DFT results

Calculations on a self-trapped electron in BaZrN2 [P4/nmm] with DFT (r2SCAN) (remark: no self-trapped carrier was found) yield an energy gain upon self-trapping of 0.00 eV. Calculations on Be1 Ni1 Zn1 [I4mm] with DFT (r2SCAN) yield a cell volume per atom of 10.4 Å³ per atom. Calculations on Ni2 Ru1 W5 [P-4m2] with hybrid DFT (HSE06) yield a theoretical bandgap energy of 0.00 eV. Calculations on ZnAl2O4 spinel [Fd-3m] (-1.5% uniaxial strain along [111]) with DFT (r2SCAN) yield a lowest q = 0 optical phonon frequency ν_opt (minus sign if imaginary) of 194.1 cm-1, an average ε∞ of 3.217, an orientationally averaged refractive index in the long-wavelength limit of 1.794 and a birefringence Δn (ne − no) of -0.010. Experiment gives unstrained ZnAl2O4 (gahnite (spinel), Fd-3m) a refractive index of 1.805 (at 589 nm, natural mineral). Calculations on KAg2BiCl6 [R3] with r2SCAN+rVV10 yield a ΔEf of -1.22 eV atom⁻¹. Calculations on B10 Ca2 Ir1 [Pbam] with DFT (r2SCAN) yield an elastic stiffness constant C44 of 84.6 GPa, an elastic stiffness constant C55 of 85.4 GPa and an elastic stiffness constant C66 of 190 GPa. With DFT (r2SCAN), we obtain for Ni2 Se3 Sn1 [P-3m1] a cell volume per atom of 19.3 Å³ per atom. Calculations on nickel stannate (NiSnO3) [R3c] (calculated at 300 K) with r2SCAN+U yield a cubic anharmonic force as a percentage of the harmonic force at classical thermal displacements of 15, a four-phonon share of heat-carrying phonon scattering in per cent of 3 and a percentage of lattice thermal conductivity from wave-like tunnelling of 1. With r2SCAN+rVV10, we obtain for Ir1 Pt2 Se6 [C2/m] a free-carrier plasma frequency of 2.26 eV, a root-mean-square Fermi velocity of 3.67 ×10⁵ m/s, a ρ0λ product of 37.6 ×10⁻¹⁶ Ω m², a smallest principal plasma frequency of 1.40 eV, a largest principal value of ωp of 2.78 eV and a product of bulk resistivity and mean free path (ρ0λ) along the optimal axis of 25.0 ×10⁻¹⁶ Ω m². With hybrid DFT (HSE06), we obtain for C6H23N3NiO7Se [P-1] a net spin moment of 0.05 μB/atom. With r2SCAN shifted to the HSE06 gap, we obtain for CdGaBO4 [I-4] an ordinary index no at 589 nm (E ⊥ c) of 1.80 and a real part of the refractive index for E ∥ c at 589 nm of 1.78. Calculations on hole carriers in orthorhombic barium disilicide with HSE06 + spin-orbit coupling yield a thermoelectric power (TEP) at 300 K with doping of 1e+18 per cubic centimetre of 476 uV/K, a thermoelectric power (TEP) at 300 K with doping of 1e+19 per cubic centimetre of 281 uV/K, a thermoelectric power (TEP) at 300 K with doping of 1e+20 per cubic centimetre of 117 uV/K and a thermoelectric power (TEP) at 300 K with doping of 1e+21 per cubic centimetre of 48 uV/K. Calculations on F1 Pt1 Se2 [P-1] (calculated at 600 K) with r2SCAN+rVV10 yield a cubic anharmonic force as a percentage of the harmonic force at classical thermal displacements of 23, a four-phonon share of heat-carrying phonon scattering in per cent of 25 and a percentage of lattice thermal conductivity from wave-like tunnelling of 10. With DFT (r2SCAN), we obtain for δ-tantalum nitride an optical absorption per unit volume of a small spherical particle in water between 400 and 700 nm of 6.1 μm²/μm³ and an optical absorption per unit volume of a small spherical particle in water between 700 and 1350 nm of 0.42 μm²/μm³. Calculations on a Pt11 Zr9(101) slab [I4/m] (outermost layer a half-occupied layer of Pt, subsurface Pt and Zr) with DFT (r2SCAN) yield a work function of 3.76 eV. Calculations on F3 Pb2 [Im-3m] with r2SCAN+rVV10 yield a calculated density of 8.32 g/cm3, an E_compound − E_competing phases of 206 meV per atom, a cohesive energy per atom of 3.90 eV atom⁻¹ and an electronic density of states at the Fermi level N(EF) of 0.19 per eV per atom.